Computed values

## monoclinic BiScSb2Se2Te4 in Pm, monoclinic
r2SCAN+D3(BJ) results
average electron effective mass: 0.28 m_0

## Ge4SeTe3 in Pm, +1.6% uniaxial strain along [100]
rev-vdW-DF2 results
remark: doubtful: the gap is so narrow that the bands may be inverted
average electron effective mass: 0.42 m_0

## triclinic C13H17N3OS in P-1, triclinic
r2SCAN+rVV10 results
average electron effective mass: 4.00 m_0

## orthorhombic InK2CsP2 in Ibam, orthorhombic
r2SCAN+rVV10 results
average electron effective mass: 0.23 m_0

## rhombohedral Al3Ga4Sb4As3 in R3m, rhombohedral
HSE06 results
average electron effective mass: 0.08 m_0

## MnC2O4·2H2O in C2/c
r2SCAN+U+rVV10 results
average electron effective mass: 3.20 m_0

## BaPb3Te4 in Cmmm
r2SCAN+rVV10 results
average electron effective mass: 0.18 m_0

## monoclinic GaAl3In6P10 in Pm, monoclinic, -4.5% biaxial strain in the (100) plane
r2SCAN results
average electron effective mass: 0.38 m_0

## trigonal Mg6SeS2Te3 in P31m, trigonal, +1% biaxial strain in the (0001) plane
HSE06 results
average electron effective mass: 0.24 m_0

## triclinic Ga6In3AlP10 in P1, triclinic
r2SCAN results
remark: doubtful
average electron effective mass: 0.35 m_0

## NaBaTeF in P4/nmm
PBEsol results
average electron effective mass: 0.32 m_0

## 1T-Sc2CCl2
HSE06+D3(BJ) results
average electron effective mass: 0.52 m_0

## monoclinic Be2CdK2S4 in C2/m, monoclinic
r2SCAN results
average electron effective mass: 1.50 m_0

## trigonal InBiTeO6 in P-31c, trigonal
r2SCAN results
average electron effective mass: 0.52 m_0

## monoclinic Zn4SeTe2S in Cm, monoclinic, +1.6% uniaxial strain along [001]
PBEsol results
average electron effective mass: 0.11 m_0

## monoclinic GeTeS in P2_1/c, monoclinic
r2SCAN+rVV10, without spin-orbit coupling, over all directions results
average electron effective mass: 0.94 m_0

## orthorhombic Sn2BaIF5 in Pmma, orthorhombic
r2SCAN results
average electron effective mass: 0.51 m_0

## orthorhombic AgNd4LiO8 in Cmmm, orthorhombic
r2SCAN results
average electron effective mass: 1.20 m_0

## monoclinic PbSnLa4O10 in P2/m, monoclinic, +4.5% uniaxial strain along [010]
PBEsol results
average electron effective mass: 0.36 m_0

## Cs2KH6N3 in Cm
HISS+SOC results
average electron effective mass: 0.44 m_0

## cubic Sn2La2O7 in Fd-3m, cubic
r2SCAN results
average electron effective mass: 0.37 m_0

## orthorhombic FeI3Br4 in Imm2, orthorhombic
r2SCAN+U+rVV10 results
average electron effective mass: 4.80 m_0

## trigonal Cu2NaKSe2 in P-3m1, trigonal
r2SCAN results
average electron effective mass: 0.11 m_0

## tetragonal TiZrGe2O8 in I-4m2, tetragonal, 1 + 1 superlattice
PBEsol results
remark: doubtful
average electron effective mass: 3.20 m_0

## monoclinic ZnCuBr3 in C2/m, monoclinic
r2SCAN+rVV10 results
average electron effective mass: 0.32 m_0

## triclinic AsOF3 in P1, triclinic
r2SCAN+rVV10 results
average electron effective mass: 0.73 m_0

## triclinic Cr2SrBa2O8 in P1, triclinic
r2SCAN+U results
average electron effective mass: 13.00 m_0

## MgHg2S3 in Cmc21
r2SCAN results
average electron effective mass: 0.15 m_0

## orthorhombic SnCa2S4 in Ama2, orthorhombic
r2SCAN+rVV10 results
average electron effective mass: 0.83 m_0

## monoclinic In2Fr2I3Br in Pm, monoclinic
PBEsol results
average electron effective mass: 0.41 m_0

## orthorhombic N2O in Pnma, orthorhombic, at 6 GPa
GAM results
average electron effective mass: 1.83 m_0

## cubic GeF4 in I-43m, cubic
r2SCAN+rVV10 results
average electron effective mass: 0.72 m_0